[DFT (r2SCAN)] orthorhombic AlRuCoSi (Pmmm, No. 47): log moment slope with log volume = 4.95, hydrostatic bulk modulus = 235 GPa
[DFT (r2SCAN)] Sc6IrSb2 (P-62m): log moment slope with log volume = 0.35, hydrostatic bulk modulus = 82.6 GPa